{"compound": "Rb₂PdTe₂", "space_group": "Immm, #71", "method": "r2SCAN+rVV10", "net moment [μB per formula unit]": 0.00}
{"compound": "Mn2SiTe4", "space_group": "Pccm", "method": "r2SCAN+rVV10", "magnetic moment per formula unit [μB]": 0.00}
{"compound": "Hg₅CrNi₂O₈", "space_group": "P4/mmm, #123", "method": "DFT-PBEsol", "remark": "doubtful: it relaxed to a cell whose proportions differ from the given one's by over 8%; another spin order may be lower", "net magnetic moment [μB per formula unit]": 3.91}
{"compound": "rubidium ferrite", "space_group": "Ima2, #46", "method": "r2SCAN+U+rVV10", "total magnetic moment [μB/formula unit]": 0.00}